## orthorhombic MnP (Pnma, #62), (1 0 1) slab
DFT-r2SCAN results
surface energy σ: 1.19 J m-2

## NaSi2N3 (Cmc21, #36)
DFT-r2SCAN results
effective hole mass parallel to a: 0.90 m₀
c-axis hole effective mass: 3.5 m₀
effective hole mass parallel to b: 4.1 m₀

## CsRbSnCl4 (I4mm)
r²SCAN+rVV10 results
energy above the convex hull: 55 meV/atom
cohesive energy (E_coh): 3.31 eV/atom
ρ: 3.16 g/cc
ΔEf with SOC: -1.828 eV/atom

## KTlZrS3 (P21/m)
r²SCAN+rVV10 results
average partial charge on potassium by Bader partitioning: 0.81 e
average partial charge on thallium by Bader partitioning: 0.58 e
average partial charge on zirconium by Bader partitioning: 2.19 e
average partial charge on sulfur by Bader partitioning: -1.19 e

## 10H-SiC (P3m1, #156), at 4 GPa
DFT-PBEsol results
lowest zone-centre optic mode frequency (negative when imaginary): 89.78 cm⁻¹
ε∞ (isotropic average): 7.144
directionally averaged long-wavelength refractive index: 2.673
optical anisotropy Δn (ne − no): 0.052
expt.: SiC (P63mc) at ambient pressure: refractive index 2.68 (single crystal, single value for birefringent crystal); SiC (phase not stated) at ambient pressure: size of the birefringence 0.043 (visible); SiC (α) at ambient pressure: electronic permittivity 6.7 (from n squared)

## cubic ZnTe(110)/cubic InAs(110)
r²SCAN+rVV10 results
remark: this method missed its lab check
conduction band step from InAs to ZnTe: 1.55 eV

## Zn2RuSi (P63/mmc, #194)
DFT-r2SCAN results
Ru–Si nearest-neighbor distance: 2.30 Å
Zn–Zn nearest-neighbor distance: 2.55 Å

## BaMnP2O8 (C2/m, #12), calculated at 300 K
r²SCAN+U results
frequency at which the normalised accumulated lattice thermal conductivity reaches 50%: 94 cm⁻¹
frequency at which the normalised accumulated lattice thermal conductivity reaches 90%: 379 cm⁻¹